LaRh3Si7 (R-3c) | DFT-r2SCAN | convex hull distance ΔE_hull: 48 meV per atom | cohesive energy: 5.47 eV per atom | DOS at the Fermi level: 0.09 per eV per atom | unenhanced Sommerfeld coefficient γ: 2.4 mJ/(mol K²) | calculated density: 6.22 g/cm3
Ca2GaRhO6 (P21/c) | DFT-r2SCAN | convex hull distance ΔE_hull: 37 meV per atom | cohesive energy: 5.07 eV per atom | DOS at the Fermi level: 0.35 per eV per atom | unenhanced Sommerfeld coefficient γ: 8.2 mJ/(mol K²) | calculated density: 5.22 g/cm3
YPd4CuAl2 (R-3m) | DFT-r2SCAN | convex hull distance ΔE_hull: 97 meV per atom | cohesive energy: 4.69 eV per atom | DOS at the Fermi level: 0.49 per eV per atom | unenhanced Sommerfeld coefficient γ: 9.28 mJ/(mol K²) | calculated density: 8.07 g/cm3
Ti4CoCu8Al3 (P4/mmm) | PBEsol+DMFT | γ: 60.70 mJ/(mol K²)